Computed values

TaNbN₂ (P6̄m2) by PBEsol -> unit cell volume 41.75 Å³, number of formula units Z 1, volume per atom 10.44 Å³
ZrCoRuAl (I4̄m2) by r2SCAN -> volume of the unit cell (Z = 10) 586.4 Å³
LiNi₂RhO₆ (C2/m) by r2SCAN -> unit cell volume 207.8 Å³, number of formula units Z 2
MgSn₂Te₃ (P3̄m1) by TM -> unit-cell volume 177.0 Å³, number of atoms in the cell 6, volume per atom 29.50 Å³
ScNi₂Si₃ (I4/mmm) by PBE -> volume of the conventional unit cell (Z = 4) 343.4 Å³
Hf₉V₁₁Si₁₀ (P4) by r2SCAN -> unit-cell volume 467.1 Å³, number of atoms in the cell 30
NaPb₃ (Pm3̄m) by PBE+D3(BJ) -> unit-cell volume 115.1 Å³, number of atoms in the cell 4
TiFe₂P₂ (P3̄m1) by r2SCAN -> cell volume V (5 atoms) 68.00 Å³, volume per atom 13.60 Å³
MgAl₂SnO₆ (R32) by PBEsol -> volume of the unit cell (hexagonal axes) 287.0 Å³, number of formula units Z 3
MnSbO₄ (I4₁md) by LDA -> unit-cell volume (24 atoms) 246.5 Å³
K₃PuZr₂Te₆ (C2/m) by r²SCAN+rVV10 -> unit cell volume (Z = 2) 792.0 Å³, volume per atom 33.00 Å³
B₂BrI₅ (Pm) by optB88-vdW -> volume of the conventional unit cell 273.5 Å³, number of formula units Z 1
Ti2GaC MAX phase (P63/mmc) by r2SCAN -> cell volume V (Z = 2) 108.9 Å³, volume per atom 13.61 Å³
L12 Ni₃Si by PBEsol -> unit cell volume (Z = 1) 41.44 Å³, volume per atom 10.36 Å³
AuIn (P4/nmm) by r2SCAN -> unit-cell volume (4 atoms) 87.52 Å³
MgAlSi (Pnma) by PBEsol -> conventional cell volume 210.1 Å³, number of atoms in the cell 12
Hg3Se (P4/mmm) by r2SCAN -> unit cell volume 105.8 Å³, number of formula units Z 1, volume per atom 26.46 Å³
Mg5STe4 (R3m) by PBE -> cell volume (hexagonal axes) 959.1 Å³, number of formula units Z 3, volume per atom 31.97 Å³
HgCu₄P₂ (C2/m) by PET-OMAD-S (machine-learned potential) -> unit cell volume (Z = 2) 236.5 Å³
Ti4CrAlC2 (P-6m2) by r2SCAN -> volume of the unit cell 109.4 Å³, number of formula units Z 1
Mo3RuCo2Si3 (P3m1) by PBEsol -> volume of the unit cell 131.8 Å³, number of formula units Z 1, volume per atom 14.64 Å³
ordered GaP₀.₇₅Sb₀.₂₅ (I4̄2m) by GFN1-xTB (tight binding) -> unit-cell volume (16 atoms) 381.4 Å³
Ca₄AsCl₅ (C2/m) by r²SCAN+rVV10 -> conventional cell volume (Z = 2) 547.0 Å³
Sn₂GeAs₄ (P3m1) by r²SCAN+rVV10 -> unit cell volume 183.0 Å³, number of formula units Z 1, volume per atom 26.14 Å³